Calculated properties

LaAl₂C₂ (space group P3̄m1, trigonal) by r2SCAN -> average partial charge on lanthanum by Bader partitioning 1.29 e, average partial charge on aluminum by Bader partitioning 2.27 e, average partial charge on carbon by Bader partitioning -2.92 e
Ag₂HgGeTe₃Se (space group Cm, monoclinic), holes by r²SCAN + SOC (remark: The undoped crystal's own electrons and holes change the coefficient by 10 μV/K or more up to 10¹⁸ per cm³ at 300 K, up to 10¹⁹ at 600 K and up to 10²⁰ at 900 K, and the second set's often at heavier doping and lower temperature too. Those values, of which some even have their sign reversed, hang on the gap, and on giving electrons and holes the same relaxation time. r2SCAN usually makes a gap too narrow. HSE06 gives these bands a gap of 0.38 eV) -> Seebeck coefficient (1e+18 cm⁻³ doping, 900 K) -89 μV/K, Seebeck coefficient (1e+19 cm⁻³ doping, 900 K) -45 μV/K, Seebeck coefficient (1e+20 cm⁻³ doping, 900 K) 183 μV/K, Seebeck coefficient (1e+21 cm⁻³ doping, 900 K) 118 μV/K
TlNb(AsO₄)₂ (space group P3̄m1, trigonal) by r²SCAN shifted to the HSE06 gap -> n∞ 1.88, high-frequency dielectric constant ε∞ 3.53, refractive index at 589 nm 1.93, long-wavelength refractive-index anisotropy 0.038, birefringence at 589 nm 0.037, Abbe no. 24
Be₂CuAlTe₄ (space group I4̄2m, tetragonal) by HSE06 -> theoretical Eg^dir 2.514 eV, VRH shear modulus G 33.34 GPa, Young's modulus E in the Hill approximation 83.35 GPa, elastic stiffness c11 86.85 GPa, elastic stiffness c12 40.82 GPa, elastic stiffness c13 39.69 GPa
V₃Cu (space group Cmmm, orthorhombic), pressurized to 5 GPa by HSE06 -> lowest zone-centre optic mode frequency (negative when imaginary) 83.07 cm⁻¹
P63/mmc Mg(0001) on Fm-3m NaF(100) by r²SCAN+rVV10 -> shortest film–substrate distance 2.15 Å, interface dipole (ID) 2.14 eV
Mg₈Zn (space group I4/mmm, tetragonal) by r2SCAN -> ε′(633 nm) -33, imaginary relative permittivity (2nk) at 633 nm 9.4
LuMoO₄ (space group C2/c, monoclinic), absolute temperature 600 K by r²SCAN+U -> upper cut-off frequency enclosing 50% of the integrated spectral thermal conductivity κ(ω) 64 cm⁻¹, upper cut-off frequency enclosing 90% of the integrated spectral thermal conductivity κ(ω) 376 cm⁻¹
Tl₂Ce₂MnS₆ (space group C2/m, monoclinic) by r²SCAN+rVV10 -> formation energy from the elements -1.38 eV per atom
BaMoF₅ (space group P2₁2₁2₁, orthorhombic) by r²SCAN+U -> magnitude of CQ(Mo) 1.86 MHz, highest ν_NQR(Mo) 0.550 MHz
Na₄Cu₃FeO₈ (space group R3̄m, rhombohedral), temperature: 300, mass of: Fe, mass: 12.0 by Boltzmann equation in r²SCAN+U, with Fe's mass set to 12 -> average phonon linewidth-to-frequency ratio at 300 K from the r2SCAN+U Boltzmann transport equation with the mass of one element modified 1.13 %, ratio of four-phonon to total scattering for heat-transporting modes at T = 300 K in an r2SCAN+U BTE calculation with the mass of one atomic species altered 4.8 %, mean free path above which phonons carry half of the heat at 300 K (Boltzmann transport equation, r²SCAN+U, altered mass for one element) 35.4 nm
TaCrP (space group P4/nmm) by r2SCAN -> Fermi-level DOS including spin-orbit effects 0.39 per eV per atom, cohesion energy calculated with SO coupling 5.42 eV per atom
LaAlTe₂ (space group Pm, monoclinic) by HSE06 + SOC -> undoped electrical conductivity normalised by relaxation time τ (third principal axis, 300 K) 1.1e-05 ×10¹⁸ per Ω m s, undoped electrical conductivity normalised by relaxation time τ (third principal axis, 600 K) 0.0069 ×10¹⁸ per Ω m s, undoped electrical conductivity normalised by relaxation time τ (third principal axis, 900 K) 0.079 ×10¹⁸ per Ω m s
Ba₂Nb₅O₉ (space group P4/mmm, tetragonal) by r2SCAN -> theoretical band gap 0.00 eV
CsCuZrSe₃ (space group Cmcm, orthorhombic), electrons by r²SCAN + SOC (remark: The undoped crystal's own electrons and holes change the coefficient by 10 μV/K or more up to 10¹⁹ per cm³ at 600 K and up to 10²⁰ at 900 K, and the second set's often at heavier doping and lower temperature too. Those values hang on the gap, and on giving electrons and holes the same relaxation time. r2SCAN usually makes a gap too narrow. HSE06 gives these bands a gap of 0.95 eV) -> Seebeck coefficient (1e+18 cm⁻³ doping, 600 K) -181 μV/K, Seebeck coefficient (1e+19 cm⁻³ doping, 600 K) -462 μV/K, Seebeck coefficient (1e+20 cm⁻³ doping, 600 K) -286 μV/K, Seebeck coefficient (1e+21 cm⁻³ doping, 600 K) -86 μV/K
Mn₂AlCr₃Se₈ (space group R3̄m, rhombohedral) by r2SCAN -> m* of holes parallel to the (001) plane 1.3 m₀, hole effective mass along [001] 1.0 m₀